DFT results

[r2SCAN] YNi3ZnB [P6/mmm]: stiffness matrix element C11 = 249 GPa, stiffness matrix element C12 = 109 GPa, stiffness matrix element C13 = 91.5 GPa, stiffness matrix element C33 = 305 GPa, stiffness matrix element C44 = 64.2 GPa
[r2SCAN+rVV10 with HSE06 band edges] Na4HgP2 [R-3m], interstitial Na, in the growth that favours it most (remark: further charges may be stable): formation energy (charge +1, Fermi level at VBM) = -0.65 eV